Q: What does HSE06 give for hafnium nickel germanide (HfNi6Ge6) [P6/mmm]?
A: The unit-cell volume is 171.6 Å³, the number of atoms in the cell is 13 and the volume per atom is 13.20 Å³.

Q: What does MS2 give for intermetallic W2Ru3Pt3 [P-6m2]?
A: The unit-cell volume (Z = 1) is 113.8 Å³.

Q: What does SevenNet-l3i5 (machine-learned potential) give for BaCuRuAs2 [I-4m2]?
A: The unit-cell volume is 211.5 Å³ and the number of formula units Z is 2.

Task: estimate the PBE result for beta-tin Si [I41/amd].
Answer: unit-cell volume 61.45 Å³ and number of atoms in the cell 4